Computed values

Q: What does PET-OMat-S (machine-learned potential) give for tetragonal SbScSr (P4/nmm, no. 129)?
A: The unit cell volume (6 atoms) is 183.5 Å³.

Q: What does r2SCAN+rVV10 give for orthorhombic Bi2Se3 (Pnma)?
A: The unit cell volume (Z = 4) is 569.0 Å³.

Q: What does LDA give for trigonal Pb3SeTe2 (P-3m1, no. 164)?
A: The unit cell volume is 183.3 Å³ and the number of atoms in the cell is 6.

Task: estimate the r²SCAN result for tetragonal CaCu6Ga2 (P4/mmm, no. 123).
Answer: unit cell volume 133.2 Å³ and number of atoms in the cell 9

Q: What does PET-OMat-S (machine-learned potential) give for orthorhombic CsLaSi4 (C222_1, no. 20)?
A: The unit cell volume is 593.1 Å³ and the number of atoms in the cell is 24.

Q: What does r²SCAN give for triclinic Li4O7Ta2 (P-1, no. 2)?
A: The unit cell volume is 267.5 Å³, the number of atoms in the cell is 26 and the volume per atom is 10.29 Å³.

Q: What does EAM (force field) give for orthorhombic Co3Cu10Ni3 (Cmmm, no. 65)?
A: The unit cell volume (32 atoms) is 368.2 Å³ and the volume per atom is 11.51 Å³.

Task: estimate the PET-OMAD-S (machine-learned potential) result for Hg2V2O7 (C2/m).
Answer: unit cell volume (Z = 2) 319.4 Å³

Task: estimate the r²SCAN result for monoclinic NbO4Y (P2/c, no. 13).
Answer: unit cell volume 146.6 Å³ and number of formula units Z 2

Q: What does rev-vdW-DF2 give for monoclinic AsITe (P2_1/m, no. 11)?
A: The unit cell volume is 196.7 Å³ and the number of atoms in the cell is 6.

Q: What does SG4 give for orthorhombic Cd5Cu (Pmmm, no. 47)?
A: The unit cell volume (6 atoms) is 114.9 Å³ and the volume per atom is 19.15 Å³.

Q: What does r²SCAN give for orthorhombic AlMn5Pt6 (Cmmm, no. 65)?
A: The unit cell volume is 353.0 Å³, the number of atoms in the cell is 24 and the volume per atom is 14.71 Å³.

Q: What does GGA-PBEsol give for W2RuPt3Ni2 (Fmmm)?
A: The unit cell volume is 441.2 Å³ and the number of formula units Z is 4.

Task: estimate the r²SCAN result for InBiSe2 (Cm).
Answer: unit cell volume (Z = 2) 242.4 Å³

Task: estimate the LDA result for NaRhF6 (R-3).
Answer: unit cell volume (hexagonal axes, Z = 3) 274.8 Å³

Q: What does r2SCAN+rVV10 give for trigonal AgCl4U (P3, no. 143)?
A: The unit cell volume is 409.9 Å³ and the number of atoms in the cell is 18.

Task: estimate the PET-OMAD-S (machine-learned potential) result for β-AgMgSb.
Answer: unit cell volume (6 atoms) 129.0 Å³

Q: What does PET-OMat-S (machine-learned potential) give for orthorhombic CdPb2SnTe4 (F222, no. 22)?
A: The unit cell volume is 1063 Å³, the number of formula units Z is 4 and the volume per atom is 33.22 Å³.

Q: What does r²SCAN give for trigonal Nb5Ti4 (P-3m1, no. 164)?
A: The unit cell volume is 157.5 Å³ and the number of atoms in the cell is 9.

Task: estimate the GAM result for orthorhombic N4Zr3 (Pnma, no. 62).
Answer: unit cell volume 356.7 Å³ and number of formula units Z 4

Q: What does GGA-PBEsol give for trigonal CdPb2SeTe2 (P3m1, no. 156)?
A: The unit cell volume (6 atoms) is 176.7 Å³.

Q: What does r2SCAN+rVV10 give for Ag3CuF6 (P21/c)?
A: The unit cell volume is 262.2 Å³ and the number of formula units Z is 2.

Q: What does r²SCAN give for orthorhombic BaNb6O7 (Cmmm, no. 65)?
A: The unit cell volume is 367.9 Å³, the number of atoms in the cell is 28 and the volume per atom is 13.14 Å³.

Q: What does r²SCAN give for anti-Ruddlesden-Popper Ba4Sb2O (I4/mmm)?
A: The unit cell volume is 511.1 Å³ and the number of formula units Z is 2.

Q: What does r2SCAN+rVV10 give for monoclinic CrNbRuSe6 (Cm, no. 8)?
A: The unit cell volume (Z = 8) is 1508 Å³.

Task: estimate the r²SCAN result for tetragonal Hf2InO6Rb (P4/mmm, no. 123).
Answer: unit cell volume (Z = 1) 149.3 Å³ and volume per atom 14.93 Å³

Task: estimate the r2SCAN+rVV10 result for YAsS (Pnma).
Answer: unit cell volume (12 atoms) 247.1 Å³

Task: estimate the r2SCAN+D3(BJ) result for cubic Kr (Fm-3m, no. 225).
Answer: unit cell volume 185.2 Å³ and number of atoms in the cell 4

Q: What does HSE give for monoclinic F6K3Y (P2_1/c, no. 14)?
A: The unit cell volume is 380.2 Å³, the number of atoms in the cell is 20 and the volume per atom is 19.01 Å³.

Task: estimate the GGA-PBEsol result for trigonal Mg2Sb2Sr (P-3m1, no. 164).
Answer: unit cell volume 148.5 Å³ and number of formula units Z 1

Task: estimate the SOGGA result for KLaS2 (R-3m).
Answer: unit cell volume (hexagonal axes) 335.1 Å³ and number of atoms in the cell 12

Q: What does GGA-PBE give for trigonal Al2As2GaP (P3m1, no. 156)?
A: The unit cell volume is 136.0 Å³ and the number of atoms in the cell is 6.